First-principles data

## TmPt2 (space group No. 227)
MACE-MPA-0 (a learned potential that was trained on PBE), at its own relaxed structure and not DFT's results
conventional cell volume: 445.4 Å³
number of formula units Z: 8

## In4GaB3Sb8 (space group No. 156)
PET-OMAD-S (machine-learned potential) results
conventional cell volume (Z = 1): 428.2 Å³

## ThTlCuSe3 (space group No. 63)
GGA-PBEsol results
conventional cell volume (Z = 4): 633.9 Å³
volume per atom: 26.41 Å³

## Sm2B4O9 (space group No. 2)
r²SCAN results
conventional cell volume (30 atoms): 288.3 Å³